DFT results

Q: What does hybrid DFT (HSE06) give for Ba7Cu4La16O40Pt4V (#1)?
A: The unit cell volume (72 atoms) is 1117 Å³.

Task: estimate the MACE-MPA-0 (machine-learned potential) result for Au2CrO2 (#164).
Answer: unit-cell volume (Z = 1) 68.70 Å³

Task: estimate the SevenNet-l3i5 (machine-learned potential) result for Cr6IrN2Ru (#123).
Answer: unit cell volume (Z = 1) 111.6 Å³ and volume per atom 11.16 Å³

Q: What does PBE+D3(BJ) give for AlAs4B3 (#44)?
A: The cell volume V is 309.1 Å³, the number of atoms in the cell is 16 and the volume per atom is 19.32 Å³.

Task: estimate the DFT (r2SCAN) result for Hf2S4Zn (#227).
Answer: volume of the unit cell 1124 Å³, number of formula units Z 8 and volume per atom 20.08 Å³

Task: estimate the DFT (r2SCAN) result for KGd2CuS4 (Cmcm).
Answer: unit-cell volume (Z = 4) 745.9 Å³ and volume per atom 23.31 Å³

Q: What does DFT (r2SCAN) give for potassium hexafluoroarsenate (#148)?
A: The volume of the conventional unit cell (hexagonal axes, 24 atoms) is 326.2 Å³.

Q: What does PET-MAD-S 1.6 (machine-learned potential) give for Al2AsGaP2 (#119)?
A: The unit cell volume (Z = 2) is 254.4 Å³ and the volume per atom is 21.20 Å³.

Q: What does r²SCAN+U give for Fe9O16Ti3 (#2)?
A: The unit cell volume (Z = 2) is 618.8 Å³.

Task: estimate the DFT (PBEsol) result for Li2RbPSe3S (Cm).
Answer: unit cell volume 388.4 Å³ and number of atoms in the cell 16

Task: estimate the DFT (r2SCAN) result for FeMn2 (#139).
Answer: unit-cell volume 81.24 Å³ and number of atoms in the cell 6

Task: estimate the MEAM (force field) result for PtV8 (#139).
Answer: unit cell volume 252.2 Å³ and number of atoms in the cell 18

Task: estimate the DFT (LDA) result for silver (#229).
Answer: volume of the conventional unit cell (2 atoms) 32.81 Å³

Q: What does DFT (PBE) give for Th2Zn17-type Fe15Ga2Nd2?
A: The conventional cell volume (hexagonal axes) is 786.6 Å³ and the number of atoms in the cell is 57.

Task: estimate the r²SCAN+rVV10 result for As2CaO6 (#162).
Answer: volume of the conventional unit cell 102.3 Å³ and number of atoms in the cell 9

Q: What does PBE+U give for Co2Te2O9 (Fdd2)?
A: The cell volume V is 1223 Å³ and the number of formula units Z is 8.